r2SCAN run on Ca3AuGe3 [C2/m] finished: CIELAB lightness = 72, redness (a*) = -1, colour coordinate b* = -3, C*ab = 4